First-principles data

fct PtCo, dilute Ir solute by r2SCAN (remark: it replaces Pt; with a chemical potential of -0.18 eV for the replaced atom) → solution energy relative to the elemental solute 0.33 eV
L10 MnIr (P4/mmm), dilute Ta solute by r2SCAN (remark: it replaces Mn; with a chemical potential of -0.91 eV for the replaced atom) → solution energy relative to the elemental solute -1.45 eV